Computed values

According to r2SCAN with HSE06 band edges, the point defect O(i) in SmI3O9 (space group P21/c) (remark: further charges may be stable) has a spectral width of the emission at room temperature (h⁺ capture, initial q = -2) of 0.58 eV.
At the PBEsol level, CaAl2F8 (space group P21/m) shows a G of 48 GPa and a modulus of elasticity of 109 GPa.
According to r2SCAN, Hf2NiPdCu2Al2 (space group P-4m2) (remark: metallic, and in good metals electrons carry most of the heat) has a B/G of 3.35, a longitudinal acoustic velocity of 4.77 km/s, a transverse sound velocity of 2.21 km/s, a vm of 2.49 km/s, a ΘD of 301 K and a lower limit of lattice thermal conductivity of 0.85 W m⁻¹ K⁻¹.
According to r2SCAN, against HSE06's band edges, the point defect Mn(Ti) in Sn3Ti7O20 (space group Cmmm) has an acceptor level position above Ev of 2.11 eV and a depth of the deepest CTL from the closest band edge of 1.19 eV.
At the SevenNet-0 (machine-learned potential) level, HfCdO3 (space group R-3) shows an E_f of -2.56 eV/atom.
According to OFR2, Zn2HgSe3(010) (space group Cc) (t_film = 18.5 Å) has a calculated VBM–CBM gap of 0.96 eV.
At the PET-OMat-S+D3(BJ) (machine-learned potential) level, ZrS2Br2 (space group C2/m) shows an E_f of -1.43 eV/atom.
According to r2SCAN + SOC, electron transport in ZnCdMg6O8 (space group P4/mmm) has a (S²σ/τ)_max at room temperature of 2.4 ×10¹⁰ W/(m K² s), a (S²σ/τ)_max at T = 600 K of 6.6 ×10¹⁰ W/(m K² s) and a (S²σ/τ)_max at T = 900 K of 12 ×10¹⁰ W/(m K² s).
At the HSE06 level, LuYLi6As4 (space group C2/m) (+1% equibiaxial strain in (100)) shows a unit cell dimension a of 15.28 angstrom, a lattice constant b of 4.239 angstrom, a lattice parameter c of 7.341 angstrom, a crystallographic density Dx of 4.820 g/cm3, an average nearest-neighbor distance of 2.622 angstrom and a minimum first-shell distance around As of 2.529 angstrom.
According to r2SCAN, ReCuO4 (space group Fd-3m) has a G of 14.8 GPa and a modulus of elasticity of 42 GPa.
At the r2SCAN level, InPt4Y2Si3 (space group P-4m2) shows a compression modulus of 151 GPa.
At the r2SCAN level, Ni2UB2C (space group I4/mmm) shows a bare plasma frequency ωpl of 2.56 eV, a Fermi-surface rms average of vF of 1.78 ×10⁵ m/s, a product of electrical resistivity ρ and carrier mean free path λ of 15.1 ×10⁻¹⁶ Ω m², a plasma frequency along the direction where it is lowest of 2.50 eV, a ħω_p (max) of 2.67 eV and a resistivity × MFP along the best axis of 14.9 ×10⁻¹⁶ Ω m².
At the r2SCAN level, Zr2SiSb3 (space group P-4m2) shows a N(EF) with SOC of 0.27 per eV per atom.
At the r2SCAN+U level, the (001) surface of Nd4Ni3O8 (space group I4/mmm) (ending in half a plane of NiO2 over Nd) shows a mean surface energy γ of 1.36 J/m^2, an onset of empty surface states below the bulk CB edge of 0.19 eV and an isotropic part of the mean tensile surface stress of 0.3 N/m.
At the r2SCAN+rVV10 level, K2Ag2HfS4 (space group C222) shows a m*h,a of 0.58 m_e, an effective mass of holes in the c direction of 0.64 m_e and a hole effective mass along the b axis of 39 m_e.
According to rVV10, MoHfSe3Te (space group P3m1) has a lowest ω_opt(Γ) (< 0 if imaginary) of 17.52 cm⁻¹.
At the PBEsol level, GaIn3SbAs3 (space group R3m) shows a lowest ω_opt(Γ) (< 0 if imaginary) of 33.24 cm⁻¹.
According to r2SCAN, In4AuPtSr2 (space group Amm2) has an elastic modulus c44 of 25.3 GPa, an elastic modulus c55 of 25.8 GPa and an elastic modulus c66 of 51.8 GPa.
According to r2SCAN, Rh4SrGe6 (space group I-42m) has an average volume per atom of 17.9 A^3/atom.
At the r2SCAN level, NbScSi2O8 (space group I-4m2) (calculated at 600 K) shows a phonon thermal conductivity along the a axis of 7.3 W m⁻¹ K⁻¹, a phonon thermal conductivity along b of 7.3 W m⁻¹ K⁻¹ and a κL,c of 8.5 W m⁻¹ K⁻¹.
According to TM, Ir3Pd3PtFe (space group Pmm2) (two-up, one-down spin sequence) has a density of states within about 0.4 eV of the Fermi energy of 1.104 states/eV per atom, a spin polarisation of the electronic states near the Fermi level of 1.30 %, a largest atomic spin magnetic moment of 3.026 Bohr magnetons and an energy referenced to the calculation started from parallel spins of -24.87 meV per Fe atom.
According to HSE06, hexagonal Y2O2S (space group P-3m1) has a calculated Eg^dir of 4.38 eV, a calculated SOC-corrected band gap of 4.08 eV, a crystallographic density Dx of 4.92 g/cm3 and an energy above the convex hull of competing phases of -96 meV/atom. Experimentally, it has a band gap of 4.7 eV and a density of 4.89 g/cm³ (hexagonal).
At the r2SCAN+rVV10 level, Sc2MgI6 (space group C2/m) shows an electron effective mass along [010] of 0.61 m_e.
At the r2SCAN level, Th3B2C3 (space group P2/m) shows an elastic modulus c44 of 61.5 GPa, an elastic modulus c55 of 81.1 GPa, an elastic modulus c66 of 97.1 GPa, an elastic modulus c15 of -13.8 GPa, an elastic modulus c25 of 6.0 GPa and an elastic modulus c35 of -25.8 GPa.